BaSr5Zr6(BO3)12 (C2) was studied in r²SCAN, where its magnetic moment equals 0.00 μB per formula unit.
cubic ZnCu2Zr (No. 225) was studied in r2SCAN+rVV10, where its magnetic moment equals 0.00 μB per formula unit.
tetragonal Ag2LiF4 (No. 82) was studied in HSE06, where its magnetic moment equals 0.00 μB per formula unit.
monoclinic Ti3Sc2Si4 (No. 14) was studied in r²SCAN, where its magnetic moment equals 0.00 μB per formula unit.
Within r²SCAN, CuAg14Sn (Pmmm) is found to have a magnetic moment of 0.00 μB per formula unit.
Within r2SCAN+U, monoclinic Co2AsO4Cl (No. 11) is found to have a magnetic moment of 0.00 μB per formula unit.
tetragonal CoNiBi4O8 (No. 85) was studied in r2SCAN+U, where its magnetic moment equals 0.00 μB per formula unit.
Within r2SCAN+rVV10, rhombohedral RbC4H (No. 166) is found to have a magnetic moment of 0.00 μB per formula unit.
hexagonal Ir7Tc2C (No. 187) was studied in r²SCAN, where its magnetic moment equals 0.00 μB per formula unit.
Ba3Sr3Cr5O15 (P1) was studied in PBE+U (remark: another spin order may be lower), where its magnetic moment equals 12.01 μB per formula unit.
CaCo6Sb3As (P-6m2) was studied in PBE, where its magnetic moment equals 0.00 μB per formula unit.
Within HSE06, rhombohedral WMoRb2Br12 (No. 166) (remark: another spin order may be lower) is found to have a magnetic moment of 2.00 μB per formula unit.
tetragonal Co2NpGe2 (No. 139) was studied in PBEsol+U (remark: other calculations of this phase find no net moment), where its magnetic moment equals 4.01 μB per formula unit.
Within MS-B86bl, cubic In4Fe (No. 229) (remark: another spin order may be lower) is found to have a magnetic moment of 1.95 μB per formula unit.
Within r²SCAN, tetragonal Ag2Sc (No. 139) is found to have a magnetic moment of 0.00 μB per formula unit.
Within r2SCAN+rVV10, tetragonal NaKS4 (No. 122) is found to have a magnetic moment of 0.00 μB per formula unit.
Within revPBE, D022 Ni3V is found to have a magnetic moment of 0.00 μB per formula unit.
Within TM, cubic SrRuO3 (Pm-3m) is found to have a magnetic moment of 2.03 μB per formula unit.
tetragonal PdBi2O4 (No. 130) was studied in r²SCAN, where its magnetic moment equals 0.00 μB per formula unit.
BaTiSi3O9 (P-6c2) was studied in r²SCAN, where its magnetic moment equals 0.00 μB per formula unit.
hexagonal ZrSc3N (No. 194) was studied in r²SCAN, where its magnetic moment equals 0.00 μB per formula unit.
monoclinic Nb2S (No. 12) was studied in r²SCAN, where its magnetic moment equals 0.00 μB per formula unit.
Within rev-vdW-DF2, rhombohedral CH (No. 166) is found to have a magnetic moment of 0.00 μB per formula unit.
Within r²SCAN, rhombohedral Ga2Mn2Cr3 (No. 166) is found to have a magnetic moment of 0.00 μB per formula unit.
Within rVV10, orthorhombic C6H15Cl3CuN2O (No. 33) (remark: another spin order may be lower) is found to have a magnetic moment of 1.00 μB per formula unit.
rhombohedral PaRa2SbO6 (No. 146) was studied in r²SCAN, where its magnetic moment equals 0.00 μB per formula unit.
Fe2Ga2Ge3 (P-4m2) was studied in r²SCAN (remark: the magnetic order is undecided), where its magnetic moment equals 5.10 μB per formula unit.
Within HSE06+D3, RuSi (F-43m) is found to have a magnetic moment of 0.00 μB per formula unit.
tetragonal Ga2Mn (No. 123) was studied in PBEsol (remark: the magnetic order is undecided), where its magnetic moment equals 1.24 μB per formula unit.
cubic RuCaO3 was studied in PBEsol (remark: another spin order may be lower), where its magnetic moment equals 1.34 μB per formula unit.
Within r2SCAN+rVV10, orthorhombic InSr2RbBr6 (No. 31) is found to have a magnetic moment of 0.00 μB per formula unit.
monoclinic Co2ZnMgF10 (No. 5) was studied in PBEsol (remark: another spin order may be lower), where its magnetic moment equals 8.00 μB per formula unit.